Computed values

r2SCAN meta-GGA predicts that Mg5Rh6As in Immm has a distance to the convex hull of 0.0 meV per atom, a cohesive energy per atom of 4.26 eV atom⁻¹, a density of states at the Fermi level of 0.30 per eV per atom, a γ_bare of 8.4 mJ/(mol K²) and a crystal density of 7.79 g/cc.
r2SCAN meta-GGA gives ZrRhGe in P-62m a distance to the convex hull of 89 meV per atom, a cohesive energy per atom of 5.92 eV atom⁻¹, a density of states at the Fermi level of 0.16 per eV per atom, a γ_bare of 1.11 mJ/(mol K²) and a crystal density of 8.71 g/cc.
r2SCAN meta-GGA predicts that MoNi4Ru in Cmcm has a distance to the convex hull of 42 meV per atom, a cohesive energy per atom of 5.09 eV atom⁻¹, a density of states at the Fermi level of 0.70 per eV per atom, a γ_bare of 9.84 mJ/(mol K²) and a crystal density of 10.22 g/cc.
PBEsol+DMFT predicts that MoPt3 in Pm-3m has a Sommerfeld coefficient γ of 25.232 mJ/(mol K²).